DFT results

DFT-PBEsol predicts that Ca2Cu4Te3Se (Cm) has a lowest optical phonon at the zone centre (negative if imaginary) of 38.60 cm⁻¹.
r²SCAN+U predicts that TaMnMg2O6 (P1, triclinic) (T = 600 K) has a frequency below which heat is carried (50%) of 66 cm-1 and a frequency below which heat is carried (90%) of 251 cm-1.
DFT-r2SCAN gives Ga2Zn6Mg (Immm, orthorhombic) a states at the Fermi level of 0.30 per eV per atom.
DFT-r2SCAN predicts that Pd9La2Sr (R-3m, rhombohedral) has a reflectance (450 nm) of 50 %, a reflectance (550 nm) of 53 %, a reflectance (633 nm) of 58 % and a reflectance (650 nm) of 59 %.